DFT-PBEsol predicts that AlHfC2 (space group P4/mmm, #123) has a unit-cell volume of 45.00 Å³, a number of atoms in the cell of 4 and a volume per atom of 11.25 Å³.